{"formula": "Fe6 Sn1 Y12", "sg": "Im3̄", "xc": "r²SCAN", "number of interstitial electrons per formula unit": 0.79}
{"formula": "Al2 La6 N1", "sg": "Fm3̄m", "xc": "r²SCAN", "number of interstitial electrons per formula unit": 0.14}
{"formula": "Ba3 In4 Sr7", "sg": "C2/m", "xc": "r²SCAN", "number of interstitial electrons per formula unit": 0.33}
{"formula": "Al2 Sc9 Zr1", "sg": "P4/mmm", "xc": "r²SCAN", "number of interstitial electrons per formula unit": 0.30}